Computed values

DFT (r2SCAN) gives Ca2CdZnS4 (I-42m) a unit cell volume of 421.4 Å³, a number of formula units Z of 2 and a volume per atom of 26.34 Å³.
RPBE predicts that Te (No. 152) has a unit cell volume (3 atoms) of 115.8 Å³ and a volume per atom of 38.59 Å³.
hybrid DFT (HSE06) gives Al3In2GaP4As2 (No. 8) a unit cell volume (24 atoms) of 549.7 Å³.
r2SCAN+rVV10 predicts that CsS3 (No. 2) has a unit cell volume of 482.4 Å³ and a number of formula units Z of 4.
PBE0 predicts that LaSbF6 (No. 8) has a unit cell volume of 230.7 Å³ and a number of atoms in the cell of 16.
rev-vdW-DF2 gives HfSn2S2Te2Se2 (No. 12) a unit cell volume (Z = 2) of 497.5 Å³.
DFT (r2SCAN) predicts that WZ InAs has a unit cell volume (Z = 2) of 114.0 Å³ and a volume per atom of 28.51 Å³.
DFT-PBEsol predicts that LiBiO3 (R-3c) has a unit cell volume (hexagonal axes, 30 atoms) of 358.4 Å³.
r2SCAN+D3(BJ)-ATM gives rock-salt MgS a unit cell volume of 138.8 Å³ and a number of formula units Z of 4.
DFT-PBEsol predicts that Pd2InSb (No. 31) has a unit cell volume (Z = 2) of 151.9 Å³ and a volume per atom of 18.99 Å³.
DFT-PBEsol gives PdCu2In (No. 123) a unit cell volume of 57.27 Å³ and a number of atoms in the cell of 4.
SG4 gives Ti4TaV3C4 (No. 160) a unit cell volume (hexagonal axes, 36 atoms) of 437.1 Å³.